DFT results

ordered Ga0.4Al0.6Sb in R3m, rhombohedral; PET-OMAD-S (machine-learned potential); cell volume V (hexagonal axes) 866.7 Å³; number of atoms in the cell 30